Computed values

formula & space group & functional & result \\
\hline
SrRh₂Be₄P₂ & P4/mmm, No. 123 & r²SCAN & conventional cell volume 128.0 Å³; number of atoms in the cell 9 \\
Tl2SnTe & I-42d & r²SCAN & conventional cell volume 628.5 Å³; number of formula units Z 4 \\